Calculated properties

compound; symmetry; lab value; functional; remark; highest vibrational frequency at Γ including longitudinal-transverse optical splitting [cm^-1]
rock salt CoO; Fm-3m; zone-centre LO phonon = 552 cm⁻¹ (rock-salt, 298 K, IR reflectance); PBE+D3; "D3 may have made this false; the same as without the splitting, since it is a metal in PBE+D3"; 315